With PBEsol, we obtain for Zr$_{4}$Co$_{3}$Ga (P4/mmm) a unit cell volume (Z = 1) of 129.4 Å³.